First-principles data

ScRh4Si2 (Pnma) / r²SCAN / W_adh with Cu(001) (DFT, r²SCAN) 2.60 J m-2 / wetting ratio with the copper (001) surface calculated using the r²SCAN meta-GGA 0.74
V2B (I4/mcm), partner: Cu(001) / r²SCAN / W_adh with Cu(001) (DFT, r²SCAN) 3.40 J m-2 / wetting ratio with the copper (001) surface calculated using the r²SCAN meta-GGA 0.97 / specific interfacial energy in contact with copper (001) using the r2SCAN functional 1.95 J m-2